First-principles data

1. NbHfSi₂ [Pmc2₁]: r2SCAN meta-GGA electrons per atom (filled shells, Hf 5d) 3.4, band centre from the Fermi level (filled shells, Hf 5d) -3.14 eV, electrons per atom (filled shells, Nb 4d) 4.5, band centre from the Fermi level (filled shells, Nb 4d) -2.85 eV, electrons per atom (filled shells, Si 3p) 2.8, band centre from the Fermi level (filled shells, Si 3p) -4.51 eV
2. C₂₃H₁₅NO [P-1]: r2SCAN+rVV10 electrons per atom (filled shells, N 2p) 3.4, band centre from the valence band top (filled shells, N 2p) -3.54 eV
3. YCo4Sn4Ge2 [I-42m]: r2SCAN meta-GGA electrons per atom (filled shells, Sn 5p) 2.6, band centre from the Fermi level (filled shells, Sn 5p) -3.90 eV, electrons per atom (filled shells, Ge 4s) 1.5, band centre from the Fermi level (filled shells, Ge 4s) -9.25 eV, electrons per atom (filled shells, Ge 4p) 2.8, band centre from the Fermi level (filled shells, Ge 4p) -3.97 eV
4. BiTeO₃F [P2₁/m]: r2SCAN meta-GGA electrons per atom (filled shells, Bi 6s) 1.8, band centre from the valence band top (filled shells, Bi 6s) -7.78 eV, electrons per atom (filled shells, Bi 6p) 1.2, band centre from the valence band top (filled shells, Bi 6p) -3.94 eV, electrons per atom (filled shells, Te 5s) 1.3, band centre from the valence band top (filled shells, Te 5s) -7.92 eV